At the Slack's formula on r2SCAN+rVV10's elastic constants level, ordered Ga$_{0.2}$Al$_{0.8}$P (space group R3m) shows a κ$_{lat}$ at 300 K from Slack's equation of 12.0 W/m·K.
At the Slack's formula on r2SCAN+U's elastic constants level, Cs3Na2Mn2F9 (space group I4/mmm) shows a κ$_{lat}$ at 300 K from Slack's equation of 1.3 W/m·K.